Cs2AgGdBr6 (Fm-3m)
functional: r²SCAN+rVV10
energy above hull: 0.0 meV/atom
cohesive energy: 3.60 eV/atom
density: 4.77 g/cm³